According to r2SCAN+rVV10 with HSE06 band edges, lithium nitride (101̄0) contacted by Ti₃Se₄ (101̄0) (remark: this method failed a lab check: a barrier's change between two metals on one substrate) has an n-type SBH of -0.10 eV and a p-type SBH of 2.11 eV.